Formula  Space group  Theory  Result
Ag3CuS2  I41/amd  MS2  cell volume (Z = 8) 843.4 Å³; volume per atom 17.57 Å³
hexagonal CdAl$_{12}$O$_{19}$  #194  r2SCAN+rVV10  cell volume 580.5 Å³; number of formula units Z 2; volume per atom 9.070 Å³
cubic RbCdF3  Pm-3m  BLYP  cell volume (5 atoms) 94.19 Å³; volume per atom 18.84 Å³
cubic AgAl$_7$  #225  vdW-DF3-opt1  cell volume 524.0 Å³; number of atoms in the cell 32
tetragonal ordered Ta$_{0.5}$Nb$_{0.5}$WRu$_2$Co$_4$  #107  DFT-PBEsol  cell volume 394.4 Å³; number of atoms in the cell 32
orthorhombic CaF$_2$  #26  DFT-PBEsol  cell volume 84.42 Å³; number of formula units Z 2
monoclinic Ta$_8$NbW$_2$  #12  DFT (r2SCAN)  cell volume 387.0 Å³; number of formula units Z 2; volume per atom 17.59 Å³
monoclinic MgCdAs$_2$O$_7$  #5  MACE-MPA-0 (machine-learned potential)  cell volume (44 atoms) 594.1 Å³